Calculated properties

Formula & Space group & System & Functional & Remark & Result \\
\hline
La2Pd4AgAl3 & P-4m2 & - & r²SCAN & - & σ_abs/V for a small spherical nanoparticle in water at λ = 400–700 nm 28 μm²/μm³; σ_abs/V for a small spherical nanoparticle in water at λ = 700–1350 nm 5.0 μm²/μm³ \\
La2PdPt3Zn4 & P-4m2 & - & r²SCAN & - & optical dielectric constant (real part, 633 nm) -6.1; dielectric loss factor ε″ at 633 nm wavelength 13 \\
Ca3Ni3(AsO4)4 & P21/c & - & r²SCAN+U shifted to the HSE06 gap & - & static index of refraction (electronic only) 1.76; ion-clamped dielectric constant 3.09; refractive index at 589 nm 1.78; optical anisotropy Δn in the long-wavelength limit 0.030; Δn(589 nm) 0.031; Abbe value 44 \\
Sr2PAt & R-3m & - & r²SCAN & - & mean atomic volume 36 Å³ per atom \\
BaP10 & Cmc21 & Ba vacancy & r²SCAN with HSE06 band edges & further charges may be stable & (-/0) acceptor level above the valence band 0.17 eV; (-/0) acceptor level below the conduction band 1.77 eV; (2-/-) double acceptor level above the valence band 0.37 eV; (2-/-) double acceptor level below the conduction band 1.57 eV \\
Cs3Li2F6 (cesium lithium fluoride) & I4/mmm & - & r²SCAN & - & net spin moment 0.1 μB per atom \\
film of cubic VN(100) on tetragonal SnO2(110) & - & - & r²SCAN+rVV10 with HSE06 band edges & this method failed a lab check: a barrier's change between two metals on one substrate & ΦBn -0.62 eV; ΦBp 3.47 eV \\
Tl2PrSmS4 (thallium praseodymium samarium sulfide) & P2/m & - & r²SCAN+rVV10 & 4f levels left out & distance to the convex hull 2 meV/atom; density 6.26 g cm⁻³; formation energy with SOC -1.649 eV/atom \\